DFT results

According to r2SCAN, CdGeIn2N4 (space group I-42m) has a phonon entropy at 50 K of 15.2 J/(mol K), a phonon entropy at 100 K of 51.2 J/(mol K), a phonon entropy at 200 K of 116.8 J/(mol K), a phonon entropy at 298 K of 171.2 J/(mol K), a phonon entropy at 600 K of 289.6 J/(mol K) and a phonon entropy at 1000 K of 386.4 J/(mol K).
According to r2SCAN, harmonic, CsO3Pa (space group Pm-3m) has a first phonon band gap edge ratio from r2SCAN (upper/lower, 1 when there is no gap) of 1.74, a zero-point energy (r2SCAN) of 43.2 meV per atom, a DFT (r2SCAN) vibrational entropy at T = 298 K of 140.5 J/(mol K) and a r2SCAN ω_tilt of the octahedra (imaginary shown as negative) of 180 cm^-1.
At the r2SCAN level, As2Mn4Zr (space group P4_2/mnm) shows an E_above_hull of 88 meV per atom, a cohesive energy of 3.93 eV per atom, a DOS(EF) of 0.72 per eV per atom, a bare Sommerfeld coefficient of 11.83 mJ/(mol K²) and a mass per unit volume of 7.28 g/cm³.
According to r2SCAN, Ca2HfO6Sn (space group P2_1/c) has a molar heat capacity at constant volume at 50 K of 27 J/(mol K), a molar heat capacity at constant volume at 100 K of 84 J/(mol K), a molar heat capacity at constant volume at 200 K of 160 J/(mol K), a molar heat capacity at constant volume at 298 K of 198 J/(mol K), a molar heat capacity at constant volume at 600 K of 234 J/(mol K) and a molar heat capacity at constant volume at 1000 K of 243 J/(mol K).
At the r2SCAN level, C3LiN3O3Sr (space group C2/c) shows a molar heat capacity at constant volume at 50 K of 25 J/(mol K), a molar heat capacity at constant volume at 100 K of 64 J/(mol K), a molar heat capacity at constant volume at 200 K of 114 J/(mol K), a molar heat capacity at constant volume at 298 K of 151 J/(mol K), a molar heat capacity at constant volume at 600 K of 216 J/(mol K) and a molar heat capacity at constant volume at 1000 K of 248 J/(mol K).
According to r2SCAN, C2Cr2V (space group Cmcm) has an E_above_hull of 79 meV per atom, a DOS(EF) of 0.60 per eV per atom, a bare Sommerfeld coefficient of 7.05 mJ/(mol K²) and a mass per unit volume of 6.18 g/cm³.
At the r2SCAN level, Cu2O5Sr3 (space group Immm) shows a molar heat capacity at constant volume at 50 K of 35 J/(mol K), a molar heat capacity at constant volume at 100 K of 104 J/(mol K), a molar heat capacity at constant volume at 200 K of 183 J/(mol K), a molar heat capacity at constant volume at 298 K of 214 J/(mol K), a molar heat capacity at constant volume at 600 K of 239 J/(mol K) and a molar heat capacity at constant volume at 1000 K of 246 J/(mol K).
According to r2SCAN, Pt2Ge3 (space group R-3c) has an E_above_hull of 97 meV per atom, a cohesive energy of 4.91 eV per atom, a DOS(EF) of 0.26 per eV per atom, a bare Sommerfeld coefficient of 3.05 mJ/(mol K²), a mass per unit volume of 10.72 g/cm³ and an E_form (SOC) of -0.299 eV per atom.
According to r2SCAN, Cu2Na2PuSe4 (space group C2/m) has an E_above_hull of 0.0 meV per atom, a cohesive energy of 3.70 eV per atom, a DOS(EF) of 0.45 per eV per atom, a bare Sommerfeld coefficient of 9.54 mJ/(mol K²), a mass per unit volume of 6.05 g/cm³ and an E_form (SOC) of -1.121 eV per atom.
At the r2SCAN+U level, FeIrO5 (space group P-1) shows an E_above_hull of 175 meV per atom, a DOS(EF) of 0.34 per eV per atom, a bare Sommerfeld coefficient of 5.67 mJ/(mol K²), a mass per unit volume of 6.86 g/cm³ and an E_form (SOC) of -0.908 eV per atom.
At the r2SCAN level, BaSe16Ti12 (space group P-1) shows an E_above_hull of 0.0 meV per atom, a cohesive energy of 4.84 eV per atom, a DOS(EF) of 0.28 per eV per atom, a bare Sommerfeld coefficient of 19.4 mJ/(mol K²) and a mass per unit volume of 5.34 g/cm³.
At the r2SCAN+rVV10, harmonic level, Th2AsI2 (space group R-3m) shows a maximum phonon wavenumber at the r2SCAN level of 226 cm^-1, a DFT (r2SCAN) vibrational entropy at T = 298 K of 226.0 J/(mol K) and a r2SCAN+vdW most imaginary phonon frequency (negative, or 0 if there are no imaginary modes) of 0 cm^-1.